First-principles data

Crystal; Symmetry; Theory; Result
rhombohedral Sn₂SrAs₂; R3̄m, #166; r2SCAN+rVV10; "unit cell volume (hexagonal axes) 412.7 Å³; number of atoms in the cell 15"
orthorhombic SnTa₄B₄; Immm, #71; r2SCAN; "unit cell volume 462.6 Å³; number of formula units Z 4; volume per atom 12.85 Å³"
KAuCl4; P21/c; r2SCAN; "unit cell volume (24 atoms) 684.8 Å³; volume per atom 28.53 Å³"
monoclinic La₅Sr₃Li₃O₁₂; Pm, #6; r2SCAN; "unit cell volume 332.6 Å³; number of formula units Z 1"
tetragonal V₄MoSi₃; I4/mcm, #140; PBEsol; "unit cell volume 417.5 Å³; number of atoms in the cell 32; volume per atom 13.05 Å³"
orthorhombic Mn₂LaPN; Cmcm, #63; r2SCAN; "unit cell volume 311.0 Å³; number of formula units Z 4"
monoclinic AuNa₅Br₄; C2/m, #12; HSE06; "unit cell volume 542.9 Å³; number of atoms in the cell 20"
trigonal GaIn₂Ag₄; P3m1, #156; r2SCAN; "unit cell volume 133.6 Å³; number of atoms in the cell 7; volume per atom 19.09 Å³"
hexagonal CuNa₆F₈; P6̄m2, #187; r2SCAN; "unit cell volume 187.8 Å³; number of formula units Z 1"
AgAlSiTe4; I-4; r2SCAN+rVV10; "unit cell volume 424.7 Å³; number of atoms in the cell 14"
double perovskite IrCaBa₂O₆; -; r2SCAN; "unit cell volume (40 atoms) 586.4 Å³; volume per atom 14.66 Å³"
rhombohedral MoIn₆O₁₂; R3̄, #148; HSE06; "unit cell volume (hexagonal axes) 697.1 Å³; number of atoms in the cell 57"
tetragonal SnNi₆Cr; P4/mmm, #123; r2SCAN; "unit cell volume 93.92 Å³; number of formula units Z 1"
tetragonal Mg₄S₂SeTe; I4̄2m, #121; r2SCAN; "unit cell volume 416.7 Å³; number of atoms in the cell 16"
hexagonal CuScSi; P6̄2m, #189; PBEsol; "unit cell volume 135.6 Å³; number of atoms in the cell 9"
trigonal TiSn₂S₂Se₄; P3m1, #156; HSE06+D3; "unit cell volume 217.6 Å³; number of formula units Z 1"
Zr3Sn; Fm-3m; PBE; "unit cell volume 362.5 Å³; number of formula units Z 4"
trigonal Sn₃Se₂Te₄; P3m1, #156; PBE+D3(BJ); unit cell volume (9 atoms) 253.5 Å³
triclinic Ru₄Sb₃AsS₄; P1, #1; PBEsol; "unit cell volume 211.0 Å³; number of formula units Z 1"
hexagonal AlSF; P6̄m2, #187; PBE; "unit cell volume 51.78 Å³; number of atoms in the cell 3"
tetragonal BiNa₃Se₄; I4̄2m, #121; r2SCAN; "unit cell volume 540.9 Å³; number of formula units Z 2"
orthorhombic Ni₂CoLu₂B₆; Cmmm, #65; PBE; "unit cell volume 222.6 Å³; number of formula units Z 2; volume per atom 10.12 Å³"
zinc-blende AlP; -; PW91; "unit cell volume 166.7 Å³; number of atoms in the cell 8"
Li5Zn2P3; P3m1; r2SCAN; "unit cell volume 145.2 Å³; number of atoms in the cell 10; volume per atom 14.52 Å³"
orthorhombic MoReTa₂S₈; Pmm2, #25; LDA; "unit cell volume (Z = 1) 206.5 Å³; volume per atom 17.21 Å³"
pyrochlore-type Zr₂La₂O₇; -; PBEsol, at 300 K with vibrations, on the crystal relaxed again in that; "unit cell volume 1253 Å³; number of atoms in the cell 88; volume per atom 14.24 Å³"
rhombohedral Al₃NiSc₂; R3̄m, #166; PBEsol; "unit cell volume (hexagonal axes) 294.8 Å³; number of atoms in the cell 18"
InBAsSb; R3m; PBE; unit cell volume (hexagonal axes, Z = 3) 285.7 Å³
Ba3RaF8; Pm-3m; HISS; "unit cell volume 242.8 Å³; number of formula units Z 1; volume per atom 20.23 Å³"
triclinic Sn₃Si₂GeO₁₂; P1, #1; PBE; unit cell volume (18 atoms) 289.0 Å³
MoReSi2; P-6m2; r2SCAN; unit cell volume (4 atoms) 57.68 Å³
Pb2ScBiO6; P4/mmm; PBE; "unit cell volume 147.5 Å³; number of atoms in the cell 10"